formula & space group & case & method & remark & result \\
\hline
monoclinic CuLaSTe & P2$_{1}$/c, No. 14 & La-on-Cu antisite, Δμ at the growth limit of lowest defect ΔH$_{f}$ & r2SCAN with HSE06 band edges & further charges may be stable & formation energy with Fermi level at valence band top (charge +2) 2.10 eV; formation energy with Fermi level at valence band top (charge +1) 3.12 eV; formation energy with Fermi level at valence band top (charge 0) 4.17 eV \\
monoclinic C$_{3}$KN$_{3}$O$_{4}$ & C2/m, No. 12 & Cl replacing O, 8j site at (0.19, 0.25, 0.69), in equilibrium with the host's decomposition products & r2SCAN with HSE06 band edges & further charges may be stable & formation energy with Fermi level at valence band top (charge +1) 0.77 eV; formation energy with Fermi level at valence band top (charge -1) 2.72 eV \\